crystal; space group; theory; result
Pt₂TeSe₄; P31m, no. 157; r²SCAN+rVV10; "volume of the conventional unit cell 1414 Å³; number of formula units Z 9"
K₂RuF₆; P-3m1, no. 164; r²SCAN+rVV10; volume of the conventional unit cell (9 atoms) 127.2 Å³